1. La8NiRh2C [P2/m]: r²SCAN mean atoms-in-molecules (AIM) charge on La 0.96 e, mean atoms-in-molecules (AIM) charge on Ni -1.78 e, mean atoms-in-molecules (AIM) charge on Rh -1.94 e, mean atoms-in-molecules (AIM) charge on C -2.06 e
2. CoMoTi$_2$ [#123]: r²SCAN mean atoms-in-molecules (AIM) charge on Ti 1.19 e, mean atoms-in-molecules (AIM) charge on Mo -1.11 e, mean atoms-in-molecules (AIM) charge on Co -1.27 e
3. PdZr$_2$Sb [#11]: r²SCAN mean atoms-in-molecules (AIM) charge on Zr 1.51 e, mean atoms-in-molecules (AIM) charge on Pd -1.70 e, mean atoms-in-molecules (AIM) charge on Sb -1.32 e
4. CaLa2Te2 [P4/mbm]: r²SCAN+rVV10 mean atoms-in-molecules (AIM) charge on La 1.10 e, mean atoms-in-molecules (AIM) charge on Te -1.53 e
5. URb$_2$Br$_6$ [#225]: r²SCAN+U mean atoms-in-molecules (AIM) charge on Rb 0.89 e, mean atoms-in-molecules (AIM) charge on U 2.23 e, mean atoms-in-molecules (AIM) charge on Br -0.67 e
6. Au$_2$Ag$_5$Ca$_4$ [#10]: r²SCAN mean atoms-in-molecules (AIM) charge on Ca 1.41 e, mean atoms-in-molecules (AIM) charge on Ag -0.66 e, mean atoms-in-molecules (AIM) charge on Au -1.16 e
7. Mg$_3$Sc$_2$La [#123]: r²SCAN mean atoms-in-molecules (AIM) charge on La 0.47 e, mean atoms-in-molecules (AIM) charge on Sc 0.84 e, mean atoms-in-molecules (AIM) charge on Mg -0.72 e
8. In$_2$Ni$_9$Sc [#166]: r²SCAN mean atoms-in-molecules (AIM) charge on Sc 1.67 e, mean atoms-in-molecules (AIM) charge on Ni -0.31 e, mean atoms-in-molecules (AIM) charge on In 0.55 e